Sr2Pt (space group #225) | DFT (r2SCAN) | cell volume: 397.3 Å³ | number of atoms in the cell: 12
MgHfZn6 (space group #123) | DFT (PBEsol) | unit-cell volume: 125.0 Å³ | number of formula units Z: 1 | volume per atom: 15.62 Å³
Ti5Nb (space group #8) | DFT (PBE) | unit cell volume (Z = 2): 210.5 Å³
V2NiCu (space group #123) | DFT (PBEsol) | unit cell volume: 47.04 Å³ | number of atoms in the cell: 4 | volume per atom: 11.76 Å³
IrRhCo2Al4 (space group #123) | BEEF-vdW | unit cell volume (Z = 2): 204.8 Å³ | volume per atom: 12.80 Å³
Cu3Pt (space group Pm-3m) | MEAM (force field) | cell volume V: 50.87 Å³ | number of formula units Z: 1
TiCoBi (space group F-43m) | DFT (PBEsol) | volume of the unit cell: 210.5 Å³ | number of atoms in the cell: 12 | volume per atom: 17.54 Å³
ZrTi3Si8 (space group Amm2) | DFT (r2SCAN) | volume of the conventional unit cell: 356.8 Å³ | number of formula units Z: 2
Bi2SO5 (space group P1) | SevenNet-l3i5 (machine-learned potential) | conventional cell volume: 120.0 Å³ | number of atoms in the cell: 8
YBiOS2 (space group P4/nmm) | DFT (r2SCAN) | conventional cell volume (Z = 2): 215.7 Å³
Y2FeCo2 (space group #71) | DFT (r2SCAN) | volume of the conventional unit cell (Z = 2): 180.9 Å³
Ti12Sn3Pb (space group Imm2) | r2SCAN+rVV10 | cell volume (32 atoms): 569.1 Å³